DFT results

According to HSE, an In_Cd center in tetragonal KCdSb in P4/nmm (remark: further charges may be stable) has an ε(+1/0) − Ev of 0.36 eV and an Ec − ε(+1/0) of 0.01 eV.

According to r²SCAN, hexagonal Y3Zr in P-6m2 has a number of electrons in occupied 4d states per Y atom of 2.1, an occupied Y 4d band center relative to the Fermi level of -1.00 eV, a number of electrons in occupied 4d states per Zr atom of 3.0 and an occupied Zr 4d band center relative to the Fermi level of -0.99 eV.